Calculated properties

We ran r²SCAN+rVV10 on orthorhombic Pt2Cs3Ge2Br (space group Cmcm, no. 63) and found that its net magnetic moment is 0.00 μB per formula unit. We ran r²SCAN+U on Tutton salt K2Ni(SO4)2·6H2O and found that its net moment is 2.00 μB/formula unit. We ran OFR2 on antiperovskite MgCo3C (space group Pm-3m, no. 221) (remark: other calculations of this phase find no net moment) and found that its total spin moment per formula unit is 1.13 μB. We ran r²SCAN+rVV10 on orthorhombic RuCuO4 (space group Cmmm, no. 65) and found that its total spin moment per formula unit is 0.00 μB. When Na3LiMn2O6 (space group P-31m) is calculated with r2SCAN (remark: another spin order may be lower), the total spin moment is 5.99 μB per formula unit. When orthorhombic SnAl2GaZr2 (space group Pmma, no. 51) is calculated with r2SCAN, the total magnetic moment is 0.00 μB/formula unit. We ran r2SCAN on Sr2SiO4 (space group P-3m1) and found that its magnetic moment is 0.00 μB/formula unit. When trigonal ThK2P2 (space group P-3m1, no. 164) is calculated with r²SCAN+rVV10, the magnetic moment per formula unit is 0.00 μB.